Calculated properties

Compound & Symmetry & System & Theory & Remark & Result \\
\hline
Sc2In4O9 & #165 & native O interstitial (O_i) & r2SCAN with HSE06 band edges & - & (+2/+1) charge transition level above the VBM 0.71 eV; (+2/+1) charge transition level below the CBM 3.30 eV; (+1/0) charge transition level above the VBM 0.90 eV; donor ionization energy (+1/0) 3.11 eV; (0/-2) charge transition level above the VBM 2.55 eV; (0/-2) charge transition level below the CBM 1.46 eV \\
Na3Pb2NbSe6 & #12 & - & r2SCAN+rVV10 & - & energy above hull (E_hull) 11 meV/atom; crystal binding energy relative to isolated atoms 3.70 eV atom⁻¹; calculated density 5.77 g/cm^3; E_form (SOC) -0.948 eV atom⁻¹ \\
KPbTaSe4 & #11 & - & r2SCAN+rVV10 & - & average Bader charge of K 0.84 e; average Bader charge of Pb 1.03 e; average Bader charge of Ta 1.81 e; average Bader charge of Se -0.92 e \\
orthorhombic BiB3O6 & - & O vacancy (V_O), site 4a: 0.21 0.31 0.54 & r2SCAN with HSE06 band edges & - & zero-phonon line energy E_ZPL for capture of a hole by the defect with charge 0 3.41 eV; relaxation energy for hole capture in charge state 0 1.20 eV; mean phonon energy Eph for capture of a hole by the 0 charge state 66 meV; classical barrier ΔEb for non-radiative hole capture in the 0 charge state 1.02 eV; emission maximum assuming radiative hole capture by a center of charge 0 2.21 eV; emission bandwidth at 300 K for hole capture by a center of charge 0 0.72 eV \\
Mn(BH4)2 & #142 & - & DFT (r2SCAN) & - & magnitude of CQ(B) 0.392 MHz; highest nuclear quadrupole resonance frequency of boron 0.196 MHz \\
Cu2HgSnSe2S2 & #42 & electrons as charge carriers & HSE06 with spin–orbit coupling & - & maximum PF/τ at 300 K 1.1 ×10¹⁰ W/(m K² s); maximum PF/τ at 600 K 3.7 ×10¹⁰ W/(m K² s); maximum PF/τ at 900 K 9.2 ×10¹⁰ W/(m K² s) \\
ordered Ag2In0.5Ga0.5 & #12 & 2/2 superlattice & HSEsol & - & calculated E_gap 0.00 eV \\
Ba2AlTaO6 & #225 & pressurized to 2 GPa & DFT (PBEsol) & - & εs 21.7 \\
AgCu2AlSe4 & #121 & - & DFT (r2SCAN) & - & electric field gradient Vzz at Ag 1.56 ×10²¹ V/m²; asymmetry parameter of the electric field gradient at Ag 0.00; electric field gradient Vzz at Cu -0.03 ×10²¹ V/m²; electric field gradient Vzz at Al -0.50 ×10²¹ V/m²; asymmetry parameter of the electric field gradient at Al 0.00; magnitude of CQ(Al) 1.76 MHz \\
Rb4Y3USe8 & #166 & - & r2SCAN+rVV10 & - & total magnetic moment per atom 0.19 μ_B/atom \\
BaSr2BiI3 & P4/mmm & - & hybrid DFT (HSE06) & - & calculated minimum direct energy gap 1.39 eV; calculated Eg^SOC 1.02 eV; calculated density 4.65 g/cm^3; energy above the convex hull of competing phases 18 meV/atom \\
CH3NH3F & R3m & - & hybrid DFT (HSE06) & - & calculated E_gap 8.03 eV \\
La2RuN3(023) surface & #15 & - & r2SCAN+rVV10 & - & γ_surf 1.20 J/m2 \\
CeHf3O8 & P1 & - & DFT (r2SCAN) & - & αa (300 K) 6.3 ppm/°C; axial thermal expansivity (1/b)(db/dT) at 300 K 7.3 ppm/°C; c-axis CTE at 300 K 8.9 ppm/°C \\
Ta2AlC(0001) (P63/mmc)/PrCd(111) (Pm-3m) interface & - & - & r2SCAN+rVV10 & - & work of separation (WoS) 3.01 J/m2; shortest film–substrate distance 2.92 Å; CPD 1.35 eV \\
Fe6GaTl & #123 & - & PET-OMat-S (machine-learned potential) & - & C44 94.81 GPa; νH 0.299 \\
rhombohedral DyOF & - & C dopant on an O site (C_O) & hybrid DFT (HSE06) & further charges may be stable; 4f levels left out & acceptor ionization energy (0/-1) 3.54 eV; (0/-1) charge transition level below the CBM 3.13 eV; (-1/-2) charge transition level above the VBM 4.26 eV; (-1/-2) charge transition level below the CBM 2.40 eV \\
Ni(BF4)F & #15 & - & r2SCAN+U & - & bulk modulus 38 GPa \\
Y3Mn2C6 & #176 & - & DFT (r2SCAN) & - & plasma energy ħω_p 2.34 eV; root-mean-square Fermi velocity 3.73 ×10⁵ m/s; λ × ρ0 35.5 ×10⁻¹⁶ Ω m²; ωp,min 2.23 eV; largest principal plasma frequency 2.39 eV; electrical resistivity times electron mean free path (ρ·λ) for transport along the best axis 34.9 ×10⁻¹⁶ Ω m² \\
gamma-InSe & #160 & H interstitial (H_i), under the most favorable growth conditions for the defect & r2SCAN+rVV10 with HSE06 band edges & - & charge-state 0 formation energy (EF at the VB maximum) 2.23 eV; charge-state -1 formation energy (EF at the VB maximum) 2.55 eV \\
Sc4Ir3Zn & #166 & - & DFT (r2SCAN) & - & wavelength of the reflectance dip 430 nm; dip reflectivity R_dip 31 % \\
CuAgZn2 & #123 & - & DFT (r2SCAN) & - & resistivity × MFP, worst axis 8.37 ×10⁻¹⁶ Ω m² \\
ordered ErTe0.5Se0.5 & #166 & - & r2SCAN+rVV10, for the best-conducting or the mean polarisation & above a zero of ε1 at 2.50 eV that is too damped to count & Epl of the lowest plasmon mode (best-conducting or average polarization) 16.83 eV \\
YSnO2N & #185 & - & hybrid DFT (HSE06) & - & calculated E_gap 3.17 eV \\